1. zircon scandium vanadate, point defect Cl_O, growth conditions most conducive to defect formation: r2SCAN with HSE06 band edges (remark: further charges may be stable) defect formation energy at the valence band maximum (q = +1) -0.62 eV, defect formation energy at the valence band maximum (q = 0) 2.50 eV